DFT results

formula	symmetry	functional	result
SnInMgCa	Pmmm	DFT-r2SCAN	field gradient Vzz (Sn) 15.8 ×10²¹ V/m²; field gradient's asymmetry (Sn) 0.84
GaPd<sub>7</sub>Ge<sub>2</sub>	I4/mmm	DFT-r2SCAN	field gradient Vzz (Ga) -1.09 ×10²¹ V/m²; field gradient's asymmetry (Ga) 0.00; quadrupole coupling size (Ga) 4.50 MHz; highest NQR line (Ga) 2.25 MHz; field gradient Vzz (Ge) -0.90 ×10²¹ V/m²; field gradient's asymmetry (Ge) 0.00
LaMgPtAl	Cmc21	DFT-r2SCAN	field gradient Vzz (La) 11.7 ×10²¹ V/m²; quadrupole coupling size (La) 58.5 MHz; highest NQR line (La) 12.5 MHz; field gradient Vzz (Mg) 1.18 ×10²¹ V/m²; field gradient's asymmetry (Mg) 0.23
AuScGe	P-62m	DFT-r2SCAN	field gradient Vzz (Sc) -0.20 ×10²¹ V/m²; field gradient's asymmetry (Sc) 0.23; quadrupole coupling size (Sc) 1.06 MHz; highest NQR line (Sc) 0.227 MHz
Al<sub>12</sub>Au<sub>7</sub>La<sub>2</sub>	P-3	DFT-r2SCAN	field gradient Vzz (La) -8.77 ×10²¹ V/m²; field gradient's asymmetry (La) 0.00; quadrupole coupling size (La) 43.7 MHz; highest NQR line (La) 9.36 MHz
MgV4O8	C2	r2SCAN+U	field gradient Vzz (Mg) 0.61 ×10²¹ V/m²; field gradient's asymmetry (Mg) 0.29; quadrupole coupling size (Mg) 2.95 MHz; highest NQR line (Mg) 0.871 MHz
Na3Y3HfSe8	R-3m	r2SCAN+rVV10	field gradient Vzz (Na) -0.141 ×10²¹ V/m²; field gradient's asymmetry (Na) 0.17; quadrupole coupling size (Na) 0.355 MHz; highest NQR line (Na) 0.178 MHz; field gradient Vzz (Y) 1.43 ×10²¹ V/m²; field gradient's asymmetry (Y) 0.13
C<sub>18</sub>H<sub>26</sub>CuN<sub>4</sub>O<sub>4</sub>S<sub>2</sub>	P-1	r2SCAN+rVV10	field gradient Vzz (Cu) -9.17 ×10²¹ V/m²; field gradient's asymmetry (Cu) 0.15; quadrupole coupling size (Cu) 48.8 MHz; highest NQR line (Cu) 24.5 MHz; field gradient Vzz (S) 0.97 ×10²¹ V/m²; field gradient's asymmetry (S) 0.59
Pd<sub>3</sub>Ca<sub>2</sub>	Immm	DFT-r2SCAN	field gradient Vzz (Ca) -2.09 ×10²¹ V/m²; field gradient's asymmetry (Ca) 0.35; quadrupole coupling size (Ca) 2.06 MHz; highest NQR line (Ca) 0.436 MHz
ZnBa<sub>2</sub>F<sub>8</sub>	C2/m	DFT-r2SCAN	field gradient Vzz (Ba) 9.79 ×10²¹ V/m²; field gradient's asymmetry (Ba) 0.32; quadrupole coupling size (Ba) 55.9 MHz; highest NQR line (Ba) 28.4 MHz; field gradient Vzz (Zn) -2.04 ×10²¹ V/m²; field gradient's asymmetry (Zn) 0.90
Rb5Au2Te	I4/mcm	DFT-r2SCAN	field gradient Vzz (Te) 2.85 ×10²¹ V/m²; field gradient's asymmetry (Te) 0.00
Sc2Ni2Ga	Immm	DFT-r2SCAN	field gradient Vzz (Sc) 1.62 ×10²¹ V/m²; field gradient's asymmetry (Sc) 0.45; quadrupole coupling size (Sc) 8.63 MHz; highest NQR line (Sc) 1.81 MHz; field gradient Vzz (Ni) 5.87 ×10²¹ V/m²; field gradient's asymmetry (Ni) 0.09
YbLi<sub>2</sub>GeOS<sub>3</sub>	Cm	DFT-r2SCAN	field gradient Vzz (Li) -0.175 ×10²¹ V/m²; field gradient's asymmetry (Li) 0.95; quadrupole coupling size (Li) 0.169 MHz; highest NQR line (Li) 0.097 MHz; field gradient Vzz (Ge) -3.17 ×10²¹ V/m²; field gradient's asymmetry (Ge) 0.92
IrAgAc<sub>2</sub>O<sub>8</sub>	P-1	DFT-r2SCAN	field gradient Vzz (Ac) -27.7 ×10²¹ V/m²; field gradient's asymmetry (Ac) 0.23
NbNa<sub>2</sub>PN<sub>4</sub>	I-4	DFT-r2SCAN	field gradient Vzz (Nb) -1.98 ×10²¹ V/m²; field gradient's asymmetry (Nb) 0.00; quadrupole coupling size (Nb) 15.3 MHz; highest NQR line (Nb) 2.55 MHz; field gradient Vzz (P) 0.086 ×10²¹ V/m²; field gradient's asymmetry (P) 0.00
RbNa2In3I6	C2/m	r2SCAN+rVV10	field gradient Vzz (Rb) 2.94 ×10²¹ V/m²; field gradient's asymmetry (Rb) 0.70; quadrupole coupling size (Rb) 9.49 MHz; highest NQR line (Rb) 5.12 MHz; field gradient Vzz (Na) -0.42 ×10²¹ V/m²; field gradient's asymmetry (Na) 0.18